Calculated properties

According to DFT (r2SCAN), NbNi2 in Cmcm (under biaxial strain of +1.6% in the (001) plane, other dimensions fixed) has a lowest optical phonon frequency at Γ (imaginary shown as negative) of 72.02 cm-1.
According to DFT (PBEsol), Ga5AlP6 in P3m1 has a lowest optical phonon frequency at Γ (imaginary shown as negative) of 49.61 cm-1, an average high-frequency dielectric constant of 10.22, an orientationally averaged refractive index in the long-wavelength limit of 3.197 and a Δn (n_e − n_o) of -0.011.